First-principles data

We ran r2SCAN+U on infinite-layer LaNiO2 (at 300 K) and found that its phonon frequency at which cumulative κ_lat reaches 50% of the total is 92 1/cm and its phonon frequency at which cumulative κ_lat reaches 90% of the total is 354 1/cm.
When Li on Zn's site next to a vacancy of In in InGaZnO4 (P2/m) (an ordered alloy) is calculated with r2SCAN (remark: Li_Zn–v_In(0) can rearrange into a lower defect; the host may rearrange around Li_Zn–v_In(0); Li_Zn–v_In can rearrange into a lower defect; the host may rearrange around v_In(0)), the association energy (positive = bound) for (Li_{Zn}–V_{In})⁰ from Li_{Zn}⁰ + V_{In}⁰ is 0.64 eV.